| Crystal | Symmetry | Theory | Result |
|---|---|---|---|
| LaScV₂O₈ | I4̄m2, No. 119 | r2SCAN | unit cell volume 324.0 Å³; number of formula units Z 2 |
| Li₄NiWO₆ | C2, No. 5 | r²SCAN+U | cell volume V 214.6 Å³; number of atoms in the cell 24 |
| Co₈Sn | I4/mmm, No. 139 | r²SCAN+rVV10 | unit cell volume 210.7 Å³; number of formula units Z 2; volume per atom 11.71 Å³ |
| NbV | Cmmm, No. 65 | PBE | unit cell volume 63.64 Å³; number of atoms in the cell 4 |
| K2TlBiI6 | R3 | r²SCAN+rVV10 | unit cell volume (hexagonal axes) 1385 Å³; number of formula units Z 3 |
| In₄Ga₂As₃PSb₂ | P1, No. 1 | r²SCAN+D3(BJ) | cell volume V 331.0 Å³; number of atoms in the cell 12 |
| Mg₅ZnSe₂Te₄ | P3m1, No. 156 | PET-OMAD-S (machine-learned potential) | unit cell volume 359.2 Å³; number of atoms in the cell 12 |
| wurtz-stannite Ag₂CdSiS₄ | - | HSE06 | unit-cell volume (16 atoms) 360.2 Å³ |
| Sc₂In₂O | R3̄m, No. 166 | PBEsol | cell volume (hexagonal axes) 273.7 Å³; number of formula units Z 3 |
| C₂H₆Hg | P2₁/c, No. 14 | HSE06+D3 | unit cell volume (18 atoms) 203.1 Å³ |
| WRh | P1̄, No. 2 | PBEsol | cell volume V (Z = 2) 57.75 Å³ |
| ReRu | Pm3̄m, No. 221 | PBE | unit-cell volume (2 atoms) 29.30 Å³ |
| NbRuAl₂ | I4̄m2, No. 119 | r²SCAN+SOC | volume of the conventional unit cell 121.2 Å³; number of formula units Z 2; volume per atom 15.15 Å³ |
| Mg4ZnSe5 | P21 | r²SCAN+rVV10 | unit cell volume 506.2 Å³; number of formula units Z 2 |
| Ba₂CaWO₆ | Fm3̄m, No. 225 | r2SCAN | unit cell volume 593.6 Å³; number of atoms in the cell 40; volume per atom 14.84 Å³ |
| YCCl | C2/m, No. 12 | r²SCAN+rVV10 | unit-cell volume 236.9 Å³; number of atoms in the cell 12; volume per atom 19.74 Å³ |
| MgThBr6 | P-31m | SevenNet-l3i5+D3(BJ) (machine-learned potential) | unit cell volume (8 atoms) 270.3 Å³ |
| enargite-type Cu₃PS₄ | - | PET-OMAD-S (machine-learned potential) | unit cell volume 267.6 Å³; number of formula units Z 2; volume per atom 16.72 Å³ |
| Ti₂VC₃ | I4/mmm, No. 139 | PBE | cell volume 116.9 Å³; number of formula units Z 2 |
| La2NiBi6 | P-4m2 | r2SCAN | unit cell volume 274.5 Å³; number of atoms in the cell 9; volume per atom 30.50 Å³ |
| B2 GdCd | - | LAK | unit cell volume (Z = 1) 56.79 Å³; volume per atom 28.39 Å³ |
| Ti₄N₅ | Fmmm, No. 69 | r2SCAN | conventional cell volume 3004 Å³; number of formula units Z 32 |
| RbSrSb | P4/nmm, No. 129 | PBEsol | volume of the unit cell (Z = 2) 265.8 Å³ |
| InWO4 | Cmmm | r2SCAN | unit cell volume 145.0 Å³; number of formula units Z 2; volume per atom 12.08 Å³ |
| Ti₄NiAg | P4/mmm, No. 123 | r²SCAN+rVV10 | cell volume 93.84 Å³; number of formula units Z 1 |
| PbPtF6 | R-3m | r²SCAN+rVV10 | unit-cell volume (hexagonal axes) 320.2 Å³; number of formula units Z 3 |
| Au₂CuSn₃ | C2/m, No. 12 | r2SCAN | conventional cell volume 515.9 Å³; number of atoms in the cell 24; volume per atom 21.50 Å³ |
| Pd₃Ag₂Hg₂ | C2/c, No. 15 | PBEsol | unit cell volume 464.3 Å³; number of atoms in the cell 28 |
| K₂(OH)Br | P2₁/m, No. 11 | r2SCAN | volume of the conventional unit cell (10 atoms) 229.4 Å³ |
| NbZnCu4 | F-43m | PBEsol | unit cell volume (24 atoms) 307.9 Å³; volume per atom 12.83 Å³ |
| Na₂TeF₆ | P312, No. 149 | PET-MAD-S 1.6+D3(BJ) (machine-learned potential) | cell volume V 132.2 Å³; number of formula units Z 1 |
| HfZr3Rh4 | P4/mmm | r2SCAN | cell volume V 140.4 Å³; number of formula units Z 1 |